Calculated properties

Task: estimate the r2SCAN result for Ca2AgRuO6 [R3].
Answer: hole effective mass in the ab plane 3.8 m_0 and hole effective mass along the c axis 3.0 m_0

Q: What does r2SCAN+rVV10 give for Ca8As5Br [I-4]?
A: The hole effective mass in the ab plane is 0.59 m_0 and the hole effective mass along the c axis is 0.89 m_0.

Q: What does r2SCAN give for MgSnP2O7 [P2_1/c]?
A: The effective hole mass mh parallel to [101] is 2.6 m_0, the effective mass of holes in the b direction is 9.3 m_0 and the hole effective mass along a direction 16° from [10−1] is 14 m_0.

Task: estimate the r2SCAN+U result for UAmO4 [R-3m].
Answer: hole effective mass in the ab plane 2.6 m_0 and hole effective mass along the c axis 8.8 m_0

Q: What does r2SCAN+rVV10 give for CsCdGaBr4 [P2_1/m]?
A: The mh* (∥ a) is 0.50 m_0, the effective mass of holes in the b direction is 7.2 m_0 and the hole effective mass perpendicular to the ab plane is 15 m_0.

Q: What does r2SCAN+rVV10 give for Na3SrEu2Bi3 [Amm2]?
A: The mh* (∥ a) is 11 m_0 and the hole effective mass along the c axis is 32 m_0.

Task: estimate the r2SCAN+rVV10 result for In2TaBr8 [P-1].
Answer: effective hole mass mh parallel to [011] 0.38 m_0 and effective mass of holes at 11° to the bc-plane normal 11 m_0

Task: estimate the r2SCAN+rVV10 result for Rb2Sc2TiS6 [C2/m].
Answer: effective mass of holes in the b direction 0.41 m_0, mh* (∥ a) 0.43 m_0 and hole effective mass perpendicular to the ab plane 26 m_0

Task: estimate the r2SCAN result for LiPbBiF8 [I-4].
Answer: hole effective mass in the ab plane 9.2 m_0 and hole effective mass along the c axis 1.7 m_0

Task: estimate the r2SCAN+rVV10 result for C7H7MnN7O [Cc].
Answer: effective mass of holes at 11° to the bc-plane normal 13 m_0, effective mass of holes in the b direction 28 m_0 and hole effective mass at 11° from the c axis 33 m_0

Task: estimate the r2SCAN result for K3CdH5 [I4/mcm].
Answer: hole effective mass in the ab plane 6.8 m_0 and hole effective mass along the c axis 2.1 m_0

Task: estimate the r2SCAN result for BiCd2O2(AsO4) [Cmc2_1].
Answer: hole effective mass along the c axis 1.7 m_0, effective mass of holes in the b direction 8.2 m_0 and mh* (∥ a) 37 m_0

Q: What does r2SCAN give for Lu5Y11O24 [P1]?
A: The hole effective mass along a direction 2° from [101] is 2.8 m_0, the effective hole mass at 4 degrees from the direction perpendicular to the a–c plane is 7.6 m_0 and the hole effective mass along a direction 4° from [10−1] is 9.8 m_0.

Task: estimate the r2SCAN+U result for LiTl2MnF6 [I4/mmm].
Answer: hole effective mass in the ab plane 5.0 m_0 and hole effective mass along the c axis 1.9 m_0

Q: What does r2SCAN+rVV10 give for CsLaBeSe3 [Cmcm]?
A: The mh* (∥ a) is 0.50 m_0, the effective mass of holes in the b direction is 5.5 m_0 and the hole effective mass along the c axis is 12 m_0.

Task: estimate the r2SCAN result for LuYSi2O7 [C2].
Answer: hole effective mass along a direction 5° from [10−1] 2.0 m_0, hole effective mass along a direction 16° from [101] 4.7 m_0 and effective mass of holes in the b direction 5.5 m_0

Task: estimate the r2SCAN+rVV10 result for Sr2AgBr5 [C2/c].
Answer: hole effective mass along the c axis 0.61 m_0, effective mass of holes in the b direction 0.77 m_0 and mh* (⊥ bc plane) 25 m_0

Q: What does r2SCAN+rVV10 give for C10H6N2O4S2 [P2_1/c]?
A: The effective mass of holes in the b direction is 4.2 m_0.

Q: What does r2SCAN+rVV10 give for BSeF [C2/m]?
A: The effective mass of holes in the b direction is 0.16 m_0, the hole effective mass at 5° from the c axis is 5.8 m_0 and the effective mass of holes at 5° to the bc-plane normal is 7.7 m_0.

Q: What does r2SCAN give for ErMgInS4 [Imma]?
A: The effective mass of holes in the b direction is 0.83 m_0, the hole effective mass along the c axis is 1.1 m_0 and the mh* (∥ a) is 1.4 m_0.

Task: estimate the r2SCAN+rVV10 result for AgGa5Te8 [P-42m].
Answer: hole effective mass in the ab plane 0.52 m_0 and hole effective mass along the c axis 5.1 m_0

Q: What does r2SCAN+rVV10 give for C19H18O2 [Cc]?
A: The hole effective mass at 10° from the c axis is 4.9 m_0, the effective mass of holes in the b direction is 21 m_0 and the effective mass of holes at 10° to the bc-plane normal is 27 m_0.

Task: estimate the r2SCAN result for Cs2Pu3RuO12 [C2/m].
Answer: effective mass of holes in the b direction 1.9 m_0 and hole eff. mass (22° from ab-plane normal) 5.6 m_0

Task: estimate the r2SCAN+rVV10 result for Ta2Se9 [P-1].
Answer: hole effective mass along a direction 19° from [011] 1.4 m_0, hole effective mass along a direction 16° from [10−1] 5.2 m_0 and hole effective mass along a direction 9° from [1−11] 7.4 m_0